Task: estimate the r2SCAN+U+rVV10 result for silver vanadium chloride (Ag₂VCl₆) [P2₁/c, monoclinic].
Answer: conventional cell volume (Z = 2) 385.2 Å³